Simulation summary

BEEF-vdW gives Mg2GeSe4 (space group Pnma) a volume of the conventional unit cell of 701.4 Å³ and a number of formula units Z of 4.